Simulation summary

[GGA-PBEsol] NaSnP (space group #160): unit cell volume (hexagonal axes, 9 atoms) = 229.3 Å³
[GGA-PBE] hexagonal gallium monophosphide: unit cell volume = 83.56 Å³, number of atoms in the cell = 4
[r²SCAN] CaY3Co4C4 (space group #111): unit cell volume (12 atoms) = 185.0 Å³, volume per atom = 15.42 Å³
[rev-vdW-DF2] ScB3N4 (space group #187): unit cell volume = 86.67 Å³, number of formula units Z = 1